Computed values

DyCoSn (Pnma) was studied in r2SCAN meta-GGA, where its absolute local spin moment on Co with SOC included and 4f moments omitted equals 1.62 Bohr magnetons.